{"formula": "NaCuReCl6", "sg": "P21, No. 4", "xc": "r²SCAN+rVV10", "volume of the conventional unit cell (Z = 2) [Å³]": 416.2}
{"formula": "titanium(III) nitride", "xc": "MS2", "unit cell volume (8 atoms) [Å³]": 75.36}
{"formula": "MoPd5", "sg": "Cmmm, No. 65", "xc": "HSE06 hybrid DFT", "unit cell volume [Å³]": 177.6, "number of atoms in the cell": 12}
{"formula": "Mg2GeZnS4", "sg": "P4mm, No. 99", "xc": "PET-OMAD-S (machine-learned potential)", "conventional cell volume (Z = 1) [Å³]": 139.3}
{"formula": "D019 Ti3Sn", "sg": "P63/mmc, No. 194", "xc": "r2SCAN meta-GGA", "cell volume V [Å³]": 142.6, "number of atoms in the cell": 8}
{"formula": "MgCd3Zn2Se6", "sg": "P3m1, No. 156", "xc": "r2SCAN meta-GGA", "volume of the unit cell (Z = 1) [Å³]": 316.2}
{"formula": "HfNb3WC5", "sg": "R3m", "xc": "MACE-MPA-0 (machine-learned potential)", "volume of the conventional unit cell (hexagonal axes, Z = 3) [Å³]": 342.1, "volume per atom [Å³]": 11.40}
{"formula": "GeTiO3", "sg": "Pm-3m, No. 221", "xc": "DFT (PBE)", "unit cell volume (Z = 1) [Å³]": 58.43}
{"formula": "HfMnCuRh", "sg": "F-43m, No. 216", "xc": "HSE06 hybrid DFT", "volume of the conventional unit cell [Å³]": 253.7, "number of formula units Z": 4}
{"formula": "hcp yttrium", "sg": "P63/mmc, No. 194", "xc": "DFT (PBE)", "cell volume (2 atoms) [Å³]": 65.86}
{"formula": "lutetium orthoniobate", "sg": "Cmcm, No. 63", "xc": "MACE-MPA-0 (machine-learned potential)", "unit cell volume [Å³]": 381.7, "number of formula units Z": 4, "volume per atom [Å³]": 15.90}
{"formula": "Ca8MgZn5", "sg": "Amm2", "xc": "MACE-MPA-0 (machine-learned potential)", "unit-cell volume [Å³]": 805.8, "number of formula units Z": 2, "volume per atom [Å³]": 28.78}
{"formula": "CuGa5Se8", "sg": "P-42m", "xc": "r²SCAN+rVV10", "conventional cell volume (14 atoms) [Å³]": 327.9, "volume per atom [Å³]": 23.42}
{"formula": "La2ScTl9", "sg": "P-3m1, No. 164", "xc": "DFT (PBEsol)", "unit-cell volume [Å³]": 317.4, "number of formula units Z": 1}
{"formula": "Nb4RhPt3", "sg": "P4/mmm, No. 123", "xc": "DFT (PBEsol)", "unit-cell volume [Å³]": 125.8, "number of formula units Z": 1}
{"formula": "dititanium trioxide", "sg": "P-4m2, No. 115", "xc": "DFT (PBEsol)", "cell volume V (Z = 1) [Å³]": 45.00}
{"formula": "BaCuGaH6", "sg": "F-43m", "xc": "PET-OMat-S (machine-learned potential)", "cell volume [Å³]": 428.3, "number of formula units Z": 4}
{"formula": "ordered RhZn2Ge0.5Si0.5", "sg": "P-6m2, No. 187", "xc": "DFT (PBEsol)", "conventional cell volume (8 atoms) [Å³]": 116.8}
{"formula": "Al3GaN4", "sg": "Pm-3m, No. 221", "xc": "SCAN", "cell volume [Å³]": 68.76, "number of formula units Z": 1}
{"formula": "K2CuOsO6", "sg": "I4/mmm, No. 139", "xc": "r2SCAN meta-GGA", "cell volume (Z = 2) [Å³]": 253.8}
{"formula": "LaAlOSe2", "sg": "C2/m, No. 12", "xc": "DFT (PBEsol)", "cell volume V (Z = 4) [Å³]": 372.5}
{"formula": "orthorhombic ruthenium diboride", "xc": "AM05", "volume of the unit cell (6 atoms) [Å³]": 52.93}
{"formula": "Os15PtSi16", "sg": "R3", "xc": "r2SCAN meta-GGA", "cell volume V (hexagonal axes) [Å³]": 1299, "number of formula units Z": 3}
{"formula": "fluorite-type strontium difluoride", "xc": "PET-OMAD-S (machine-learned potential)", "cell volume (Z = 4) [Å³]": 190.8}
{"formula": "Cu2S", "sg": "P43212", "xc": "r2SCAN meta-GGA", "unit cell volume [Å³]": 174.7, "number of formula units Z": 4, "volume per atom [Å³]": 14.56}
{"formula": "YAg(SO4)2", "sg": "P21/m, No. 11", "xc": "r2SCAN meta-GGA", "unit cell volume [Å³]": 319.4, "number of atoms in the cell": 24}
{"formula": "Na2BeSiSe4", "sg": "I-42m", "xc": "r2SCAN meta-GGA", "cell volume V [Å³]": 343.4, "number of formula units Z": 2}
{"formula": "ZrCoNiIn", "sg": "F-43m, No. 216", "xc": "r2SCAN meta-GGA", "unit cell volume (Z = 4) [Å³]": 250.1, "volume per atom [Å³]": 15.63}
{"formula": "Cu2NbO3", "sg": "P-1, No. 2", "xc": "r2SCAN meta-GGA", "unit-cell volume (72 atoms) [Å³]": 953.3}
{"formula": "Na2LaInI6", "sg": "R3", "xc": "r²SCAN+rVV10", "volume of the conventional unit cell (hexagonal axes, Z = 3) [Å³]": 1244}
{"formula": "VTaSi2", "sg": "Pmmm, No. 47", "xc": "LAK", "volume of the conventional unit cell [Å³]": 58.15, "number of formula units Z": 1}
{"formula": "BiCuTeSe", "sg": "R3m, No. 160", "xc": "DFT (PBEsol)", "unit cell volume (hexagonal axes) [Å³]": 323.5, "number of atoms in the cell": 12, "volume per atom [Å³]": 26.96}